Calculated properties

1. Tb3ONSe2 [C2/m]: r²SCAN nearest-neighbour bond length d(Tb–N) 2.17 Å, nearest-neighbour bond length d(Tb–O) 2.28 Å, nearest-neighbour bond length d(Tb–Se) 2.84 Å
2. V$_{4}$MoC$_{4}$ [No. 87]: HSE06 lowest zone-centre optic mode frequency (negative when imaginary) 123.5 cm-1
3. Cu2ZnGeS2.5Se1.5 [No. 121], random solid solution: HSE06 calculated bowing constant of the band gap 0.14 eV
4. YZr$_{2}$N$_{3}$ [No. 139]: LDA (VWN) calculated band gap 0.0 eV
5. ScMo$_{2}$N$_{3}$ [No. 194], (20$\bar{2}$1) face: r²SCAN specific surface energy 1.4 J/m^2
6. LaMgCu$_{4}$Al$_{2}$ [No. 166]: r²SCAN real part ε$_{1}$ of the complex permittivity for 633 nm light -2.9, optical dielectric constant (imaginary part, 633 nm) 12
7. NiRh$_{2}$Pt$_{5}$ [No. 69]: r²SCAN V$_{zz}$ at the Ni nucleus 3.14 ×10²¹ V/m², η$_{Q}$(Ni) 0.86, magnitude of the Ni quadrupole coupling constant 12.3 MHz, highest-frequency Ni NQR line 6.87 MHz, V$_{zz}$ at the Rh nucleus 0.70 ×10²¹ V/m²
8. ZnFe(O$_{2}$)F$_{5}$ [No. 74]: HSE06 calculated band gap 4.6 eV
9. InGaP$_{2}$(112) (P$\bar{4}$m2) [zincblende (110)] on a ZnSiAs$_{2}$(110) (I$\bar{4}$2d) substrate, lattice match 3: r²SCAN+rVV10 with dielectric-dependent hybrid r²SCAN band edges (remark: not checked against measurements) valence band offset E$_{v}$(film) − E$_{v}$(substrate) -0.25 eV, conduction band offset E$_{c}$(film) − E$_{c}$(substrate) -0.12 eV
10. C$_{7}$H$_{3}$N$_{2}$O$_{6}$Rb [No. 15]: r²SCAN+rVV10 V$_{zz}$ at the Rb nucleus 5.61 ×10²¹ V/m², η$_{Q}$(Rb) 0.09, magnitude of the Rb quadrupole coupling constant 18.1 MHz, highest-frequency Rb NQR line 9.06 MHz, V$_{zz}$ at the N nucleus -2.36 ×10²¹ V/m², η$_{Q}$(N) 0.06
11. Ag$_{2}$GaAlO$_{4}$ [No. 164], vacancy on the O sublattice, Wyckoff position 2d (1/3, 2/3, 0.08): r²SCAN with HSE06 band edges (remark: further charges may be stable) no. of unpaired electrons for defect charge +2 0.00, no. of unpaired electrons for defect charge +1 1, no. of unpaired electrons for defect charge 0 0.00
12. VMo$_{5}$Cr$_{4}$ [No. 123]: r²SCAN N_3d(E$_{F}$) of V in states/(eV·V atom) 0.61, N_4d(E$_{F}$) of Mo in states/(eV·Mo atom) 0.34, N_3d(E$_{F}$) of Cr in states/(eV·Cr atom) 0.44
13. Ir4PdAl5 [P4/mmm]: r²SCAN cell volume per atom 14 A^3/atom
14. TaCoCuAl [No. 216]: r²SCAN E$_{coh}$ with spin-orbit coupling 5.16 eV atom⁻¹
15. YCu$_{2}$O$_{4}$ [No. 15]: r²SCAN V$_{zz}$ at the Y nucleus 1.56 ×10²¹ V/m², η$_{Q}$(Y) 0.13
16. Ti$_{5}$Si$_{4}$(001) (P4$_{1}$2$_{1}$2) on a BAs(100) (F$\bar{4}$3m) substrate: r²SCAN+rVV10 closest atomic contact across the interface 2.08 Å, interface dipole -0.981 eV